Computed values

Within r²SCAN+rVV10, ZnSr<sub>2</sub>O<sub>2</sub>Br<sub>2</sub> (space group I4/mmm) is found to have a conventional cell volume of 273.4 Å³, a number of atoms in the cell of 14 and a volume per atom of 19.53 Å³.
Within GFN1-xTB (tight binding), SiSn (space group P63mc) is found to have a unit cell volume of 109.9 Å³ and a number of formula units Z of 2.
HfSi<sub>6</sub>C<sub>2</sub>Ge<sub>5</sub> (space group R3m) was studied in DFT-HSE06, where its unit cell volume (hexagonal axes, Z = 3) equals 790.9 Å³.
Pt<sub>4</sub>GeSi (space group P-6m2) was studied in DFT-PBEsol, where its unit cell volume equals 89.70 Å³ and its number of formula units Z equals 1.
Bi<sub>11</sub>InPd<sub>6</sub> (space group Pmm2) was studied in DFT-r2SCAN, where its cell volume V (18 atoms) equals 466.6 Å³.
Within DFT-PBEsol, Sr2Co3O5 (space group Immm) is found to have a unit cell volume (20 atoms) of 238.6 Å³.
Within DFT-r2SCAN, PtZr<sub>4</sub>C<sub>3</sub> (space group P6<sub>3</sub>/mmc) is found to have a unit cell volume of 235.0 Å³ and a number of atoms in the cell of 16.
CoNi3Si8 (space group P4/mmm) was studied in DFT-r2SCAN, where its unit cell volume (12 atoms) equals 153.1 Å³.
RbNaHfF6 (space group Pna21) was studied in DFT-r2SCAN, where its conventional cell volume (Z = 4) equals 613.1 Å³.
Within DFT-r2SCAN, ZnSm<sub>3</sub>C (space group Pm-3m) is found to have a conventional cell volume of 125.2 Å³, a number of formula units Z of 1 and a volume per atom of 25.05 Å³.
PtAgCuAl (space group Pmmm) was studied in DFT-r2SCAN, where its volume of the unit cell (4 atoms) equals 57.61 Å³ and its volume per atom equals 14.40 Å³.
Al<sub>2</sub>Ga<sub>2</sub>BaO<sub>7</sub> (space group R32) was studied in SevenNet-l3i5 (machine-learned potential), where its cell volume V (hexagonal axes, 36 atoms) equals 678.4 Å³ and its volume per atom equals 18.85 Å³.
Within OFR2, TaMgO<sub>2</sub> (space group C2/m) is found to have a unit cell volume (Z = 2) of 79.21 Å³ and a volume per atom of 9.902 Å³.
Sn<sub>2</sub>Ni<sub>2</sub>Sr<sub>2</sub>N (space group C2/m) was studied in DFT-r2SCAN, where its volume of the unit cell equals 302.7 Å³ and its number of atoms in the cell equals 14.
PtNi3Ge2Si2 (space group Pm) was studied in DFT (LDA), where its cell volume (Z = 1) equals 104.4 Å³.
Within DFT-HSE06, dititanium carbide (space group P-3m1) is found to have a unit cell volume of 39.25 Å³, a number of atoms in the cell of 3 and a volume per atom of 13.08 Å³.
Within DFT-r2SCAN, Mg2InN (space group P63/mmc) is found to have a volume of the conventional unit cell (Z = 2) of 135.8 Å³.
Al<sub>3</sub>Lu<sub>9</sub>SO<sub>2</sub> (space group P-3m1) was studied in DFT-r2SCAN, where its conventional cell volume equals 311.2 Å³, its number of atoms in the cell equals 15 and its volume per atom equals 20.75 Å³.
Within r²SCAN+rVV10, LaAgW2O8 (space group I-4) is found to have a cell volume (24 atoms) of 330.5 Å³ and a volume per atom of 13.77 Å³.
Within DFT-PBE, hexagonal niobium disilicide is found to have a cell volume V (Z = 3) of 132.7 Å³.
aluminum niobate (space group P-4m2) was studied in DFT-PBEsol, where its unit cell volume (6 atoms) equals 58.24 Å³.
Within DFT-PBEsol, Rb<sub>3</sub>Ti<sub>3</sub>O<sub>20</sub>P<sub>5</sub> (space group Pca2<sub>1</sub>) is found to have a unit cell volume of 1725 Å³ and a number of atoms in the cell of 124.
Pt<sub>3</sub>Sn<sub>2</sub>S<sub>5</sub>Se<sub>5</sub> (space group P3m1) was studied in r²SCAN+D3(BJ), where its unit-cell volume equals 327.4 Å³ and its number of formula units Z equals 1.
CuLiS (space group Cmcm) was studied in HSE12s, where its volume of the unit cell equals 178.3 Å³, its number of atoms in the cell equals 12 and its volume per atom equals 14.86 Å³.
Within PET-MAD-S 1.6 (machine-learned potential), osmium disulfide (space group Pnnm) is found to have a unit cell volume (6 atoms) of 93.69 Å³.
Zn<sub>3</sub>SbI<sub>3</sub> (space group Pm) was studied in SG4, where its unit cell volume equals 233.5 Å³ and its number of atoms in the cell equals 7.
γ-CuI (space group F-43m) was studied in revPBE, where its unit cell volume (8 atoms) equals 233.9 Å³.
Within r²SCAN+rVV10, CdI2-type hafnium ditelluride is found to have a cell volume (Z = 1) of 92.58 Å³.
Within DFT-r2SCAN, Hf<sub>3</sub>Si (space group Pm-3n) is found to have a cell volume (Z = 2) of 155.0 Å³ and a volume per atom of 19.38 Å³.
Within r²SCAN+U, manganese(III) fluoride (space group C2/c) is found to have a volume of the unit cell (16 atoms) of 202.4 Å³ and a volume per atom of 12.65 Å³.
Co<sub>8</sub>Ru (space group I4/mmm) was studied in MACE-MPA-0 (machine-learned potential), where its unit-cell volume equals 203.5 Å³ and its number of formula units Z equals 2.
Cu<sub>3</sub>Pd<sub>5</sub> (space group C2/m) was studied in r²SCAN+D3(BJ)-ATM, where its unit cell volume equals 442.2 Å³ and its number of atoms in the cell equals 32.